At the r²SCAN level, Au2Sb4Te3 (P-3m1) shows a planar-surface α_s of 15 %, a −Re(ε)/Im(ε) at a wavelength of 633 nm of 1.66, a reflectance at 633 nm of 85 %, a luminous transmittance in daylight (10 nm film) of 15 %, an absolute reflectance anisotropy between polarizations at 633 nm of 6 points and an average interband ε_2 from 800 to 2500 nm of 117.1.

According to r²SCAN+rVV10, CuTiS₂ (R3m) has a planar-surface α_s of 61 %, a −Re(ε)/Im(ε) at a wavelength of 1064 nm of 0.00, a reflectance at 1064 nm of 42 %, a luminous transmittance in daylight (10 nm film) of 51 %, an absolute reflectance anisotropy between polarizations at 1064 nm of 5 points and an E_p,mid/E_p,max of the three principal plasma energies of 1.

At the r²SCAN level, YNi₂O₄ (I4₁/a) (wavelength: 633, thickness: 10) shows a planar-surface α_s of 75 %, a luminous transmittance in daylight (10 nm film) of 66 %, a width of the energy window where the principal components of Re ε differ in sign of 0.53 eV and an absolute reflectance anisotropy between polarizations at 633 nm of 10 points.

At the r²SCAN level, Sr₂Mg₁₄Cd₃ (R3̄m) shows a planar-surface α_s of 23 %, a −Re(ε)/Im(ε) at a wavelength of 350 nm of 2.33, a reflectance at 350 nm of 78 %, a luminous transmittance in daylight (10 nm film) of 22 %, an absolute reflectance anisotropy between polarizations at 350 nm of 2 points and an E_p,mid/E_p,max of the three principal plasma energies of 1.

At the r²SCAN+rVV10 level, KBaPo₃ (Cmcm) shows a planar-surface α_s of 55 %, a −Re(ε)/Im(ε) at a wavelength of 555 nm of 2.21, a reflectance at 555 nm of 40 %, a luminous transmittance in daylight (10 nm film) of 94 % and an absolute reflectance anisotropy between polarizations at 555 nm of 88 points.

According to r²SCAN, LiSr₂Mg₇P₂ (P4/nmm) has a planar-surface α_s of 28 %, a −Re(ε)/Im(ε) at a wavelength of 532 nm of 1.34, a reflectance at 532 nm of 68 %, a luminous transmittance in daylight (10 nm film) of 44 %, an absolute reflectance anisotropy between polarizations at 532 nm of 9 points and an E_p,mid/E_p,max of the three principal plasma energies of 1.

At the r²SCAN level, MgAuGa (P-62m) shows a planar-surface α_s of 28 %, a −Re(ε)/Im(ε) at a wavelength of 555 nm of 0.69, a reflectance at 555 nm of 66 %, a luminous transmittance in daylight (10 nm film) of 23 % and an absolute reflectance anisotropy between polarizations at 555 nm of 16 points.

According to r²SCAN, LiPd4In3 (Im-3m) has a planar-surface α_s of 27 %, a −Re(ε)/Im(ε) at a wavelength of 633 nm of 1.64, a reflectance at 633 nm of 72 %, a luminous transmittance in daylight (10 nm film) of 58 %, an absolute reflectance anisotropy between polarizations at 633 nm of 0 points and an E_p,mid/E_p,max of the three principal plasma energies of 1.